DFT results

Task: estimate the r2SCAN result for Y₄GaBi in C2/c, No. 15.
Answer: Fermi-level density of states g(EF) in the presence of SOC 0.66 per eV per atom